First-principles data

Crystal	Symmetry	Functional	Volume of the conventional unit cell (hexagonal axes, 30 atoms) [Å³]
Cd3Mg2SSe4	R3m	MACE-MPA-0 (machine-learned potential)	844.8